Compound & Symmetry & Method & Total spin moment per formula unit [μB] \\
\hline
AlGaAg$_{2}$Se$_{4}$ & I$\bar{4}$ & r2SCAN & 0.00 \\